Simulation summary

Formula & Space group & Functional & Result \\
\hline
ZrSiC2 & R3m & MACE-MPA-0 (machine-learned potential) & unit-cell volume (hexagonal axes, Z = 3) 161.3 Å³ \\
CuTa$_2$PS$_2$ & P6$_3$mc, no. 186 & DFT-r2SCAN & conventional cell volume 192.7 Å³; number of formula units Z 2 \\
Mn$_2$CoGa & R$\bar{3}$m, no. 166 & DFT-PBE & volume of the conventional unit cell (hexagonal axes, 48 atoms) 585.1 Å³ \\
La$_3$Pt$_4$ & R$\bar{3}$, no. 148 & DFT-r2SCAN & unit cell volume (hexagonal axes, 42 atoms) 980.3 Å³; volume per atom 23.34 Å³ \\
orthorhombic LaInO3 & Pnma & DFT-r2SCAN & unit cell volume (20 atoms) 282.1 Å³ \\
SrLaCoO$_4$ & I4mm, no. 107 & r²SCAN+U & volume of the conventional unit cell 177.8 Å³; number of atoms in the cell 14; volume per atom 12.70 Å³ \\
Nb$_2$MoSi$_6$ & C222, no. 21 & DFT-r2SCAN & unit cell volume 254.3 Å³; number of formula units Z 2 \\
SnSi$_4$C$_3$Ge$_2$ & I$\bar{4}$m2, no. 119 & SCAN & cell volume V 304.5 Å³; number of formula units Z 2 \\
RaNaSF & P4/nmm, no. 129 & DFT-PBEsol & cell volume (Z = 2) 186.1 Å³; volume per atom 23.26 Å³ \\
Zr$_2$ZnC & R$\bar{3}$m, no. 166 & DFT (LDA) & volume of the conventional unit cell (hexagonal axes, Z = 3) 188.2 Å³ \\
Zn$_2$GaAl$_3$O$_8$ & R$\bar{3}$m, no. 166 & MACE-MPA-0+D3(BJ) (machine-learned potential) & unit-cell volume (hexagonal axes) 413.4 Å³; number of formula units Z 3; volume per atom 9.842 Å³ \\
Cs$_2$K$_2$HfSe$_4$ & C222, no. 21 & DFT-r2SCAN & volume of the unit cell 885.3 Å³; number of atoms in the cell 18; volume per atom 49.18 Å³ \\
Fe$_8$TiO$_{14}$ & R3, no. 146 & r²SCAN+U & cell volume V (hexagonal axes) 2134 Å³; number of formula units Z 9 \\
Pt$_2$NiAl$_3$ & Fmmm, no. 69 & LAK & volume of the conventional unit cell 807.7 Å³; number of atoms in the cell 48 \\
W$_3$Te & Pm$\bar{3}$n, no. 223 & SevenNet-l3i5 (machine-learned potential) & conventional cell volume (8 atoms) 138.2 Å³ \\
tetragonal InGaAl₂N₄ (indium gallium aluminum nitride) & P4̄2m, no. 111 & DFT-r2SCAN & unit cell volume 94.68 Å³; number of formula units Z 1 \\